Calculated properties

With r2SCAN with independent particles and HSE06's gap, we obtain for trigonal V4Al2O9 (space group P-3c1) an ε_∞ (IPA) of 6.25, a maximum theoretical power conversion efficiency (PCE) of a solar absorber layer 30 nm thick of 12.92 % and an α at λ = 589 nm of 0.00 per μm.